DFT results

Within HSE06@PBE, Na2CO3 (C2/m) (+3.6% biaxial strain in the (100) plane, other dimensions held) is found to have a calculated VBM–CBM gap of 5.34 eV.

LaPd3O4 (Pm-3n) was studied in DFT-r2SCAN, where its calculated VBM–CBM gap equals 0.00 eV.

Within DFT-r2SCAN, Rb2Fe5O8 (C2, monoclinic) is found to have a calculated VBM–CBM gap of 1.16 eV.

Within GW (G0W0 from r2SCAN), CsTlSb2O4 (C2, monoclinic) (start: r²SCAN) is found to have a calculated VBM–CBM gap of 3.75 eV.

Within HSEsol, PtPS (P21/c) is found to have a calculated VBM–CBM gap of 1.47 eV.

Within DFT-r2SCAN, PmRhAs (I41md) (remark: 4f levels left out) is found to have a calculated VBM–CBM gap of 0.00 eV.

La2NICl2 (Ima2, orthorhombic) was studied in DFT-HSE06, where its calculated VBM–CBM gap equals 4.18 eV.

Within optB86b-vdW, Pb2(BF4)IF2 (Cm) is found to have a calculated VBM–CBM gap of 3.32 eV.

In the lab, bulk GaN (P63mc) shows a band gap of 3.4 eV (bulk). The (10-10) surface of wurtzite GaN (P63mc) (13.8 Å film) was studied in DFT-PBEsol, where its calculated VBM–CBM gap equals 1.63 eV.

YTa2C3 (P-3m1, trigonal) was studied in DFT-r2SCAN, where its calculated VBM–CBM gap equals 0.00 eV.

NaBaH3 (R-3c, rhombohedral) was studied in GW (G0W0 from r2SCAN), where its calculated VBM–CBM gap equals 4.94 eV.

Fe2BeSi (Fm-3m, cubic) (no spin) was studied in DFT-r2SCAN, where its calculated VBM–CBM gap equals 0.00 eV.

Li3Ba3Sn2As (P-6m2, hexagonal) (no spin) was studied in DFT-r2SCAN, where its calculated VBM–CBM gap equals 0.00 eV.

Within r2SCAN+D4, GeICl (P3m1, trigonal) is found to have a calculated VBM–CBM gap of 2.66 eV.

Within PBE+D3(BJ), HfSSe (P3m1, trigonal) is found to have a calculated VBM–CBM gap of 0.54 eV.

When CdS (P63mc) is measured, the band gap is 2.45 eV (wurtzite, direct). Within MS2, wurtzite CdS (P63mc) is found to have a calculated VBM–CBM gap of 1.52 eV.